Simulation summary

Calculations on Co₅Pt₇ in #8 with r²SCAN yield a mean atomic volume of 13.8 A^3/atom.